Calculated properties

formula	symmetry	case	method	remark	result	experiment
ZnRh2O4	Fd-3m	Cl on O's site	r2SCAN with HSE06 band edges	-	number of unpaired spins in charge state +1 0.00; number of unpaired spins in charge state 0 1; number of unpaired spins in charge state -1 2	-
GaGeSi3As	P212121	-	r2SCANh	-	ε_inf 11.17; wavenumber of the lowest optical phonon at the Γ point 57 cm^-1; highest zone-centre vibrational frequency including the LO shift 493 cm^-1	-
Ca3Fe2Pd2As4	C2/m	-	r2SCAN	-	formation energy from the elements -0.83 eV atom⁻¹	-
Bi2S3	C2/m	-	r2SCAN+rVV10	-	energy above hull (E_hull) 60 meV/atom; atomization energy per atom 3.26 eV atom⁻¹; mass per unit volume 6.33 g/cm^3; heat of formation with spin-orbit effects included -0.272 eV atom⁻¹	Bi2S3 (Pnma): cohesive energy = 2.89 eV per atom (heats of formation); Bi2S3 (bismuthinite, Pnma): density = 6.78 g/cm³ (natural mineral), formation enthalpy = -143.1 kJ/mol, or -0.2966 eV/atom
CaMg2AsN	P4/mmm	-	r2SCAN	-	basal-plane hole effective mass 0.26 m₀; m_h* along c 1.1 m₀	-
HgNi2S3	P-3m1	-	r2SCAN	-	resistivity × MFP, worst axis 55.3 ×10⁻¹⁶ Ω m²	-
In16P12Te72 glass	-	-	r2SCAN+rVV10	a learned potential made the glass	isochoric specific heat capacity from harmonic phonons at 100 K 0.173 J g⁻¹ K⁻¹; isochoric specific heat capacity from harmonic phonons at 150 K 0.193 J g⁻¹ K⁻¹; isochoric specific heat capacity from harmonic phonons at 200 K 0.203 J g⁻¹ K⁻¹; isochoric specific heat capacity from harmonic phonons at 250 K 0.208 J g⁻¹ K⁻¹; isochoric specific heat capacity from harmonic phonons at room temperature 0.211 J g⁻¹ K⁻¹; isochoric specific heat capacity from harmonic phonons at 400 K 0.214 J g⁻¹ K⁻¹	-
Zn2GeSe4	I-42m	start: r²SCAN	GW (G0W0@r2SCAN)	-	calculated energy gap 2.86 eV	-
V2O3	C2/c	-	r2SCAN+U	-	B/G 2.22; longitudinal wave velocity 8.40 km s⁻¹; transverse elastic wave velocity v_t 4.46 km s⁻¹; Debye velocity 4.98 km s⁻¹; T_Debye 686 K; glass limit of κ_lat 2.1 W/m·K	V2O3 (phase not stated): Debye temperature = 610 K (150 to 273 K, calorimetric); V2O3 (α-Al2O3 type (trigonal), R-3c): longitudinal speed of sound = 7.517 km/s (single crystal, 273 K, Hill average, ultrasonic pulse), transverse speed of sound = 4.058 km/s (single crystal, 273 K, Hill average, ultrasonic pulse)
ZnGa3ON3	P1	Ga vacancy, site 1a at 0.5 0.0 0.51	r2SCAN with HSE06 band edges	further charges may be stable	number of unpaired spins in charge state +3 0.00; number of unpaired spins in charge state +1 0.00; number of unpaired spins in charge state 0 1; number of unpaired spins in charge state -1 2; number of unpaired spins in charge state -2 1	-
Cd3ZnS3Te	P3m1	biaxial ε_∥ = -1.5%, (0001) plane	PBEsol	-	atomic volume 24.9 A^3/atom	-
In2NpBr6	P21/c	-	r2SCAN+rVV10	-	saturation magnetization 0.11 T	-
Hf2OsAl3	P63/mmc	-	HSE06	-	calculated energy gap 0.00 eV	-
MgAu3Zn2	P4/mmm	-	r2SCAN	-	ε_2^inter(0.5 eV) 35; ε_2^inter(0.75 eV) 52; ε_2^inter(1 eV) 30; ε_2^inter(1.25 eV) 17; ε_2^inter(1.5 eV) 14; ε_2^inter(2 eV) 21	-
CaAc4S7	Cm	-	r2SCAN+rVV10	-	energy above hull (E_hull) 67 meV/atom; atomization energy per atom 5.74 eV atom⁻¹; mass per unit volume 5.71 g/cm^3; heat of formation with spin-orbit effects included -2.474 eV atom⁻¹	-
LaAgCu4	F-43m	-	PET-OMat-S (machine-learned potential)	-	formation energy from the elements -0.17 eV atom⁻¹	-
Ta2MoCo	P4/mmm	-	BEEF-vdW	-	density of electronic states g(E) within roughly 0.2 eV on either side of the Fermi level 0.815 states/eV per atom; average Fermi velocity 3.237 10⁵ m/s	-
Ti3AlC2 MAX phase	-	-	HSE06 with spin–orbit coupling	-	ratio of electrical conductivity to relaxation time at room temperature without doping 260 ×10¹⁸ per Ω m s; ratio of electrical conductivity to relaxation time at 600 K without doping 270 ×10¹⁸ per Ω m s; ratio of electrical conductivity to relaxation time at 900 K without doping 280 ×10¹⁸ per Ω m s	-
Al4NP2As	Pmm2	-	r2SCAN	-	atomic volume 17.9 A^3/atom	-
Ca6Pt5	Immm	(001) surface	r2SCAN	-	surface energy γ 0.78 J/m²	-
(La2O3)0.408(BaO)0.592 glass	-	-	r2SCAN+rVV10	a learned potential made the glass	high-frequency dielectric constant 3.97; static permittivity ε_s 23.4	-
Y2MnFe	R3m	-	r2SCAN+rVV10	-	reflectance (λ = 450 nm) 47 %; reflectance (λ = 550 nm) 49 %; reflectance (λ = 633 nm) 51 %; reflectance (λ = 650 nm) 52 %	-
TaMoS2Se2	P2/m	-	rVV10	-	B_0 51 GPa	-
Sb59Te12S29 glass	-	-	r2SCAN with HSE06's shift	a learned potential made the glass	index of refraction at 1550 nm 4.678	-
Rh2P	Fm-3m	(110) surface	r2SCAN	-	surface energy γ 1.85 J/m²	-
BaNi2P2	I4/mmm	-	r2SCAN	-	B_0 81 GPa	-
FeIr3	Pm-3m	-	r2SCAN	-	largest atom-resolved magnetic moment 3.21 μ_B; saturation magnetization 0.00 T; Fermi-level spin polarization magnitude 0.00 %; FM stabilisation energy against the most favourable competing order -53 meV per magnetic atom	-
PrSbO4	P21/c	-	r2SCAN	4f levels left out	energy above hull (E_hull) 0.0 meV/atom; mass per unit volume 6.68 g/cm^3; heat of formation with spin-orbit effects included -2.519 eV atom⁻¹	-
C8H14O2N2	P-1	-	r2SCAN+rVV10	-	calculated min. direct gap 5.12 eV	-
Na4GaI5	C2/m	-	PBEsol	-	B_0 18 GPa	-
CaBi2Se4	R-3m	at 600 K	r2SCAN+rVV10	-	upper cut-off frequency enclosing 50% of the integrated spectral thermal conductivity κ(ω) 35 cm^-1; upper cut-off frequency enclosing 90% of the integrated spectral thermal conductivity κ(ω) 93 cm^-1	-
Nb4V2Si5	Ibam	-	r2SCAN	metallic, and in good metals electrons carry most of the heat	electronic thermal conductivity LσT at room temperature (Wiedemann–Franz) 8.9 W/m·K; B/G 1.57; longitudinal wave velocity 7.71 km s⁻¹; transverse elastic wave velocity v_t 4.53 km s⁻¹; Debye velocity 5.02 km s⁻¹; T_Debye 611 K; glass limit of κ_lat 1.6 W/m·K	-